DFT results

Formula  Space group  Method  Result
ordered Ga₀.₅Al₀.₅Sb  P4̄m2  r²SCAN+rVV10  computed direct gap Eg^dir 0.90 eV
Gd₅Mo₂O₁₂  P1  r²SCAN+U shifted to the HSE06 gap  computed energy difference ΔE (absorption onset minus band gap) 0.18 eV; E_onset (direct absorption, α = 10/μm) 3.48 eV; direct absorption coefficient at 589 nm 0.00 per μm; theoretical maximum power conversion efficiency of a 0.5 μm thick solar cell from direct absorption 12.1 %
Au₂InAlSe₄  I4̄  r²SCAN+rVV10  net spin moment 0.00 μ_B/atom
FeNiPt  Amm2  DFT (r2SCAN)  free-carrier plasma frequency 5.73 eV; Fermi velocity vF (rms) 5.39 ×10⁵ m/s; ρ·λ 10.6 ×10⁻¹⁶ Ω m²; ωp,min 5.53 eV; Drude plasma energy (maximum over directions) 5.89 eV; product of resistivity and electron mean free path along the most favourable axis 8.89 ×10⁻¹⁶ Ω m²